Computed values

Calculations on AlNZr2 (P6_3/mmc, #194) with DFT-r2SCAN yield a conventional cell volume of 131.2 Å³ and a number of formula units Z of 2.
Calculations on HgMoO4 (C2/c, #15) with r²SCAN+rVV10 yield a conventional cell volume of 321.8 Å³, a number of formula units Z of 4 and a volume per atom of 13.41 Å³.
With DFT-PBEsol, we obtain for CuSn3Zr5 (P6_3/mcm, #193) a conventional cell volume (18 atoms) of 368.0 Å³.
With DFT-PBEsol, we obtain for KAgCdS2 (P2/c) a conventional cell volume (Z = 2) of 255.0 Å³.
Calculations on Al2BaO6Ti (I-42m, #121) with DFT-r2SCAN yield a conventional cell volume (20 atoms) of 211.0 Å³.
With DFT-PBEsol, we obtain for Ga3P2Sb (P3m1, #156) a conventional cell volume of 136.7 Å³ and a number of atoms in the cell of 6.
With DFT-r2SCAN, we obtain for Ga2N4SiZn (Pc, #7) a conventional cell volume of 864.8 Å³ and a number of formula units Z of 10.
With PET-OMAD-S (machine-learned potential), we obtain for SiZrCN (P4/mmm) a conventional cell volume (Z = 1) of 44.01 Å³.